Simulation summary

crystal, symmetry, case, functional, magnetic moment [μB/atom]
Li2Fe5(PO4)4, P-1, -, r2SCAN+U, 0.00
Al3OF7, Cmcm, -, r²SCAN, 0.00
Mn2OBr2, I4/mmm, -, r2SCAN+U+rVV10, 0.00
Ti2CrPt9, P4/mmm, "-3% biaxial strain in the (110) plane, other dimensions held", PBEsol, 0.27
La14P12Br3, I4/m, -, r2SCAN+rVV10, 0.00
HfI2, P63/mmc, -, HSE06+D3, 0.00
V6SiAs, Pm-3, -, r²SCAN, 0.00
NaIn2UBr6, R3, -, r2SCAN+U, 0.30
YNiIrSi2, I-4m2, -, r²SCAN, 0.00
K3Ni2Cl7, I4/mmm, -, r2SCAN+U, 0.00
Sn3Se4, R-3m, -, optB86b-vdW, 0.00
Rb2GeCl4, P21212, -, r2SCAN+rVV10, 0.00
Cs2NaTiCl6, Fm-3m, at 1.5 GPa, PBEsol, 0.10
CuGa2Al2, I4/mmm, -, vdW-DF-cx, 0.00
Mn3Co2Pt3Ni4, P2/m, "+1.12% shear, axes [100] and [010]", vdW-DF2, 1.32
Sr2NiWO6, I4/m, "ε_[001] = -1%, uniaxial", vdW-DF-cx, 0.20